{"formula": "Ni2PtCoSiGe", "sg": "Imm2, #44", "xc": "r2SCAN", "cell volume V (24 atoms) [Å³]": 296.3}
{"formula": "SiO2", "sg": "P-1", "xc": "r2SCAN+rVV10", "cell volume V [Å³]": 808.3, "number of formula units Z": 16}
{"formula": "InSbTe", "sg": "Pnma", "xc": "r2SCAN+rVV10", "cell volume V (12 atoms) [Å³]": 401.0}
{"formula": "TcCu2I6", "sg": "R-3, #148", "xc": "r2SCAN+rVV10", "cell volume V (hexagonal axes) [Å³]": 855.9, "number of atoms in the cell": 27}
{"formula": "In2Al5ScN8", "sg": "P2/m, #10", "xc": "PBEsol", "cell volume V [Å³]": 155.9, "number of formula units Z": 1}
{"formula": "enargite-type Cu3PS4", "xc": "r2SCAN", "cell volume V (Z = 2) [Å³]": 274.2}
{"formula": "Bi3Se4Br", "sg": "C2/m, #12", "xc": "PBEsol", "cell volume V (Z = 4) [Å³]": 897.3}
{"formula": "Ni9CoCu2O16", "sg": "P-4m2, #115", "xc": "PBE+U", "cell volume V [Å³]": 283.6, "number of formula units Z": 1}
{"formula": "CuNi", "sg": "C2/m, #12", "xc": "r2SCAN", "cell volume V [Å³]": 43.37, "number of formula units Z": 2}
{"formula": "PdP2", "sg": "C2/c, #15", "xc": "PET-OMAD-S+D3(BJ) (machine-learned potential)", "cell volume V [Å³]": 189.5, "number of formula units Z": 4, "volume per atom [Å³]": 15.79}
{"formula": "SnSiTe3", "sg": "P-31m, #162", "xc": "r2SCAN", "cell volume V (Z = 2) [Å³]": 330.5, "volume per atom [Å³]": 33.05}
{"formula": "AlAu6Pd", "sg": "I4/mmm, #139", "xc": "HISS+SOC", "cell volume V [Å³]": 264.9, "number of formula units Z": 2}
{"formula": "RuO2", "sg": "P4_2/mnm, #136", "xc": "SevenNet-0 (machine-learned potential)", "cell volume V (Z = 2) [Å³]": 64.80}
{"formula": "SrSiAs2", "sg": "I-42d, #122", "xc": "PET-MAD-S 1.6+D3(BJ) (machine-learned potential)", "cell volume V (16 atoms) [Å³]": 397.8}
{"formula": "GaIn2Sb3", "sg": "I-4m2, #119", "xc": "PBE", "cell volume V [Å³]": 411.7, "number of atoms in the cell": 12}
{"formula": "In4Ag3", "sg": "Amm2, #38", "xc": "PBE", "cell volume V (14 atoms) [Å³]": 317.5}
{"formula": "CuPtPdNi", "sg": "P4mm, #99", "xc": "r2SCAN", "cell volume V [Å³]": 52.84, "number of atoms in the cell": 4}
{"formula": "VRbF3", "sg": "P6_3/mmc, #194", "xc": "PBE", "cell volume V [Å³]": 181.3, "number of atoms in the cell": 10}
{"formula": "InPtRhZr", "sg": "F-43m, #216", "xc": "r2SCAN", "cell volume V (16 atoms) [Å³]": 280.3}
{"formula": "cubic TiS2", "sg": "Fd-3m", "xc": "PBEsol+U", "cell volume V (48 atoms) [Å³]": 920.9, "volume per atom [Å³]": 19.18}
{"formula": "Mg2SnS4", "sg": "I-42m", "xc": "PBEsol", "cell volume V [Å³]": 348.5, "number of atoms in the cell": 14, "volume per atom [Å³]": 24.89}
{"formula": "Ti2VH6", "sg": "I4/mmm", "xc": "r2SCAN", "cell volume V [Å³]": 124.2, "number of formula units Z": 2}
{"formula": "MgSn5Se6", "sg": "C2/m", "xc": "PBEsol", "cell volume V (24 atoms) [Å³]": 614.0, "volume per atom [Å³]": 25.58}
{"formula": "UNiSb2", "sg": "P4/nmm", "xc": "r2SCAN", "cell volume V [Å³]": 178.8, "number of formula units Z": 2}
{"formula": "FeCl2F", "sg": "Immm, #71", "xc": "r2SCAN+rVV10", "cell volume V [Å³]": 308.6, "number of atoms in the cell": 16}
{"formula": "Hf3Cr3As2P", "sg": "P-6", "xc": "MACE-MPA-0 (machine-learned potential)", "remark": "doubtful: it relaxed to a cell whose proportions differ from the given one's by over 8%", "cell volume V [Å³]": 137.3, "number of atoms in the cell": 9, "volume per atom [Å³]": 15.25}
{"formula": "ZnMg2O3", "sg": "I4/mmm, #139", "xc": "LDA", "cell volume V (Z = 2) [Å³]": 110.7, "volume per atom [Å³]": 9.222}
{"formula": "SnIn3Pd4", "sg": "Im-3m, #229", "xc": "r2SCAN", "cell volume V [Å³]": 282.7, "number of atoms in the cell": 16}
{"formula": "Ca2GeI6", "sg": "R-3m, #166", "xc": "LDA", "cell volume V (hexagonal axes, Z = 3) [Å³]": 965.7, "volume per atom [Å³]": 35.77}
{"formula": "InCoMn2", "sg": "F-43m, #216", "xc": "HSE06", "remark": "not the ground state", "cell volume V [Å³]": 271.7, "number of formula units Z": 4}
{"formula": "ordered Cs0.5Rb0.5CdP", "sg": "P4mm, #99", "xc": "PBEsol", "cell volume V [Å³]": 167.2, "number of atoms in the cell": 6}
{"formula": "GaMgSb", "sg": "Pnma, #62", "xc": "r2SCAN", "cell volume V [Å³]": 294.1, "number of atoms in the cell": 12}